Calculated properties

CdH$_{6}$K$_{2}$Os [No. 164], Os-189 Mossbauer data
functional: r2SCAN meta-GGA
isomer shift against a source of ¹⁸⁹Ir (Os): 0.54 mm/s

Na2OsF6 [P-31m], 189Os Mössbauer spectrum
functional: r2SCAN meta-GGA
isomer shift against a source of ¹⁸⁹Ir (Os): 1.57 mm/s